Simulation summary

We ran GGA-PBEsol on AlB3N4 [P-4m2] and found that its lowest optical phonon at the zone centre (negative if imaginary) is 279.2 cm⁻¹, its mean lattice thermal conductivity at 300 K is 230.8 W/(m K), its lattice thermal conductivity across the c axis at 300 K is 271.6 W/(m K), its lattice thermal conductivity along the c axis at 300 K is 149.2 W/(m K) and its mean lattice thermal conductivity at 300 K with a single isotope of each element is 256.5 W/(m K).

When an Al dopant on a Ga site (10-fold site) in BaZn2Ga6 [P4/mmm] (1/24 substitution) is calculated with r²SCAN, the lattice constant a is 4.824 Å, the lattice constant c is 7.796 Å, the mean distance from the doped site to its 10 nearest neighbours is 2.750 Å and the change in volume per atom is -0.251 %.

We ran r²SCAN on UNiAs2 [P4/nmm] and found that its shear modulus is 42 GPa.

We ran MACE-MPA-0 (machine-learned potential) on ZrRuIr2 [P4/mmm] and found that its volume is 15.8 Å³ per atom.

When MnFe2Ti3(PO4)6 [P1] is calculated with r2SCAN+U, the log moment slope with log volume is -0.01 and the hydrostatic bulk modulus is 126 GPa.

We ran r²SCAN on SrGa2GeO6 [C2/c] and found that its mean Bader charge (Sr) is 1.67 e, its mean Bader charge (Ga) is 1.96 e, its mean Bader charge (Ge) is 2.48 e and its mean Bader charge (O) is -1.34 e.

When CsCaP [P4/nmm] is calculated with HSE, the calculated band gap is 2.41 eV.

When InGaCr2O6 [R3] is calculated with r2SCAN+U and HSE06, the highest polar longitudinal frequency is 711 cm-1.